compound & symmetry & theory & result \\
\hline
KCuGaF$_{6}$ & P2$_{1}$/c, #14 & r²SCAN & largest phonon frequency in the Brillouin zone 604 cm^-1; highest Γ-point LO phonon wavenumber 604 cm^-1; average phonon wavenumber 263 cm^-1; Debye temperature from the mean phonon frequency 505 K; largest gap in the phonon spectrum 0 cm^-1; zero-point energy correction 49.0 meV/atom \\
K$_{3}$VO$_{3}$S & P2$_{1}$/m, #11 & r²SCAN & mass-specific isochoric heat capacity at 298 K 0.676 J/(g K) \\